Formula, Space group, Functional, TDDFT reflectance at 58.4 nm [%], TDDFT reflectance at 30.4 nm [%], TD-DFT optical penetration depth δp at λ = 58.4 nm [nm], TD-DFT optical penetration depth δp at λ = 30.4 nm [nm], 1/e absorption depth at 30.4 nm normalised to that at 58.4 nm
orthorhombic BaMgS4Si, Ama2, r²SCAN, 8.5, 0.26, 12.8, 176.2, 13.8